Na3WSb3Te2O18 in P321, wavelength: 248, thickness: 2000, diameter: 80, bias: 5, gap: HSE06, bands: semilocal / a photodiode's simulation (drift-diffusion, with HSE06's gap and AMSET on r2SCAN's bands) / bandwidth (BW) as a photodiode: 1.45 GHz / photodiode quantum efficiency (QE) at 248 nm: 100 % / bandwidth-efficiency product: 1.45 GHz / saturation photocurrent density: 143.2 A/cm²